With r2SCAN, we obtain for KNaZnCdBiSb (Cm) a unit-cell volume (12 atoms) of 360.0 Å³ and a volume per atom of 30.00 Å³.

Calculations on Ag$_3$AlSb$_2$S$_6$ (R$\bar{3}$) with r2SCAN+rVV10 yield a unit-cell volume (hexagonal axes, Z = 3) of 857.9 Å³.

With r2SCAN, we obtain for BaCuH3 (P63mc) a unit-cell volume (Z = 2) of 136.9 Å³.

Calculations on L12 FePd$_3$ (Pm$\bar{3}$m) with PBE yield a unit-cell volume of 58.88 Å³ and a number of atoms in the cell of 4.

Calculations on Nb$_3$Mo$_2$Ru (Cmmm) with PET-OMat-S (machine-learned potential) yield a unit-cell volume (Z = 4) of 399.5 Å³ and a volume per atom of 16.65 Å³.

Calculations on Ba$_2$RuCdO$_6$ (Fm$\bar{3}$m) with PBEsol yield a unit-cell volume of 561.7 Å³ and a number of atoms in the cell of 40.

With r2SCAN+rVV10, we obtain for RbSrCl3 (P4/mmm) a unit-cell volume of 156.7 Å³ and a number of atoms in the cell of 5.

Calculations on SrLaNb$_2$O$_6$ (I$\bar{4}$2m) with MACE-MPA-0 (machine-learned potential) yield a unit-cell volume of 267.9 Å³ and a number of formula units Z of 2.